First-principles data

| Crystal | Symmetry | Functional | Unit cell volume [Å³] | Number of formula units Z |
|---|---|---|---|---|
| LiMg6AlO8 | P4/mmm | GGA-PBE | 148.7 | 1 |